{"compound": "tetragonal rubidium tellurate", "space_group": "No. 121", "method": "DFT (LDA)", "unit cell volume [Å³]": 382.1, "number of atoms in the cell": 14, "volume per atom [Å³]": 27.30}